Simulation summary

Q: What does r2SCAN give for MnCoNiGa (I-4m2)?
A: The formation energy is -0.21 eV per atom.

Task: estimate the HSE06 result for Br7Mn3S (P3).
Answer: calculated least direct gap 1.07 eV

Q: What does HSEsol give for Tl2MnSnTe4 (I-42m) (+2% biaxial strain in the (001) plane)?
A: The calculated band gap is 1.09 eV.

Task: estimate the r²SCAN+U+rVV10 result for Cl6Cs3V (P21/c).
Answer: volume 33.8 Å³ per atom

Q: What does r²SCAN+rVV10 give for the ordered Mg0.5Zn0.5Se (110) surface (Pmn21) (top layer MgZnSe2, then MgZnSe2)?
A: The tensile surface stress averaged over directions is 0.1 N/m.

Task: estimate the r²SCAN+rVV10 result for C14H12BrClOS (P1).
Answer: shear modulus 5.1 GPa, Young's modulus 13.3 GPa, Poisson ratio 0.30, density 1.71 g/cm³, hydrostatic bulk modulus 10.8 GPa and universal anisotropy index 1.2

Q: What does PBEsol give for Ag3As (silver arsenide) (Pmmn)?
A: The calculated band gap is 0.00 eV.

Task: estimate the HSE06 + spin-orbit coupling result for In0.6875Al0.3125As0.9375P0.0625/InP, coherently strained to (001)-oriented InP.
Answer: electron barrier from the first layer into the second 0.011 eV, hole barrier from the first layer into the second 0.308 eV, calculated first layer's gap 1.065 eV and calculated second layer's gap 1.384 eV